Formula & Symmetry & Method & Result \\
\hline
CdZn4Se5 & I-4m2 & SevenNet-0+D3(BJ) (machine-learned potential) & volume of the conventional unit cell 476.9 Å³; number of formula units Z 2 \\
Rb$_2$PdH$_2$ & I4/mmm, No. 139 & r²SCAN & volume of the conventional unit cell 236.7 Å³; number of formula units Z 2 \\
InB$_3$N$_4$ & P-43m, No. 215 & GGA-PBEsol & volume of the conventional unit cell (8 atoms) 63.88 Å³; volume per atom 7.985 Å³ \\
Cu$_4$AlP$_2$ & Cm, No. 8 & r²SCAN+rVV10 & volume of the conventional unit cell (154 atoms) 2284 Å³; volume per atom 14.83 Å³ \\
Y$_2$Pd$_3$Pt$_3$ & Pmmm, No. 47 & r²SCAN & volume of the conventional unit cell 137.4 Å³; number of atoms in the cell 8 \\
LaRuCoB$_2$ & I-4m2, No. 119 & r²SCAN+rVV10 & volume of the conventional unit cell 144.7 Å³; number of atoms in the cell 10; volume per atom 14.47 Å³ \\
MgCu$_2$Se$_2$ & R-3m, No. 166 & r²SCAN & volume of the conventional unit cell (hexagonal axes) 269.9 Å³; number of formula units Z 3; volume per atom 17.99 Å³ \\
MgZrCu & P4/nmm, No. 129 & HISS & volume of the conventional unit cell (6 atoms) 113.9 Å³ \\